Formula & Space group & System & Theory & Remark & Result \\
\hline
C$_{12}$H$_{18}$BrN$_{4}$O$_{3}$Re & P$\bar{1}$, triclinic & - & r²SCAN+rVV10 & - & E_above_hull 156 meV per atom; cohesive energy 4.70 eV/atom; volumetric mass density 2.30 g cm⁻³; formation energy per atom including spin-orbit coupling -0.292 eV/atom \\
pyrite-type O$_{2}$Ru & - & - & PBE+D3 & - & net magnetic moment μ 0.00 μB per atom \\
CaSc$_{2}$O$_{4}$ (calcium scandium oxide) & Fd$\bar{3}$m, cubic & calcium self-interstitial, Δμ at the growth limit of lowest defect ΔH$_{f}$ & r²SCAN with HSE06 band edges & further charges may be stable & midgap formation energy -1.22 eV \\
Sr3VO5 & P4/ncc & - & DFT-HSE06 & - & ΔE$_{f}$ -2.85 eV/atom \\
FrTl$_{4}$F$_{5}$ (francium thallium fluoride) & C2/m, monoclinic & - & DFT-r2SCAN & - & V$_{zz}$(Fr) -12.3 ×10²¹ V/m²; EFG asymmetry parameter η at the Fr site 0.57 \\
ordered Cs$_{0.5}$Rb$_{0.5}$CdAs & P4mm, tetragonal & - & mBEEF & - & average volume per atom 31.6 A^3/atom \\
Li$_{5}$RuO$_{5}$ (lithium ruthenium oxide) & C2/m, monoclinic & - & DFT-r2SCAN & - & effective hole mass along a direction tilted 6° from the c axis 4.1 mₑ; hole eff. mass (6° from bc-plane normal) 4.8 mₑ; effective mass of holes in the b direction 8.9 mₑ \\
defect chalcopyrite CoGa$_{2}$S$_{4}$ & - & - & Boltzmann equation in r²SCAN & without scattering by spins & ratio of maximum to minimum directional lattice thermal conductivity at 300 K from the Boltzmann transport equation with the r2SCAN functional 1.30; worst-direction phonon thermal conductivity k$_{ph}$ at 300 K (Boltzmann transport, r2SCAN) 15.35 W m⁻¹ K⁻¹; avg. lattice thermal conductivity (LTC) at 300 K with the r2SCAN meta-GGA 16.87 W m⁻¹ K⁻¹ \\